First-principles data

[PBEsol+DMFT at 600 K, paramagnetic] KNb4O5F (P4/mmm): m*/m_band (DMFT) = 1.16, electronic specific heat coefficient γ per formula unit from dynamical mean-field theory = 7.7 mJ/(mol K²), DMFT local moment μ_loc (instantaneous) = 1.537 μB, long-time local moment from DMFT = 0.15 μB, E_g (DMFT, paramagnetic) = 0.0 eV
[r²SCAN+U] MnPtF6 (R-3): principal EFG component V_zz at the Mn site = -1.05 ×10²¹ V/m², EFG asymmetry parameter η at the Mn site = 0.00, magnitude of e²qQ/h at the Mn site = 8.35 MHz, highest NQR transition frequency for Mn = 2.50 MHz, principal EFG component V_zz at the F site = 22.0 ×10²¹ V/m², EFG asymmetry parameter η at the F site = 0.15
[r²SCAN+SOC] NiN2Se2 (C2/m) (remark: The undoped crystal's own electrons and holes change the coefficient by 10 μV/K or more up to 10²⁰ per cm³ at 300 K, up to 10²⁰ at 600 K and up to 10²⁰ at 900 K, and the second set's often at heavier doping and lower temperature too. Those values, of which some even have their sign reversed, hang on the gap, and on giving electrons and holes the same relaxation time. r2SCAN usually makes a gap too narrow. HSE06 gives these bands a gap of 0.30 eV): intrinsic conductivity per relaxation time σ/τ at 300 K along the least conductive axis = 0.10 ×10¹⁸ per Ω m s, intrinsic conductivity per relaxation time σ/τ at 600 K along the least conductive axis = 0.18 ×10¹⁸ per Ω m s, intrinsic conductivity per relaxation time σ/τ at 900 K along the least conductive axis = 0.24 ×10¹⁸ per Ω m s
[DFT (r2SCAN)] hexagonal RuScSi: a-axis plasma energy = 0.97 eV, ω_p (E ∥ c) = 4.0 eV
[r²SCAN+rVV10] C6H12BO4N2Br (P1): mean Bader charge on carbon atoms = 0.67 e, mean Bader charge on hydrogen atoms = 0.20 e, mean Bader charge on boron atoms = 2.42 e, mean Bader charge on oxygen atoms = -1.35 e, mean Bader charge on nitrogen atoms = -1.36 e, mean Bader charge on bromine atoms = -0.74 e
[HSE06+D3(BJ)] tetragonal TaF4 (tantalum(IV) fluoride) (I4/mmm, #139), -2% (001) biaxial strain: density of states within about 0.2 eV of the Fermi energy = 0.225 states/eV per atom, strain-induced change in total energy = 13.21 meV/atom, ⟨σ_∥⟩ (tension positive) = -8.360 GPa
[rVV10] triclinic CuC3NH4I (P-1, #2), free-standing 2D crystal, 1L: cleavage energy E_cl = 0.27 J/m2
[DFT-LDA] tetragonal NiRu2W3 (P4/mmm, #123): density of states within about 0.2 eV of the Fermi energy = 0.897 states/eV per atom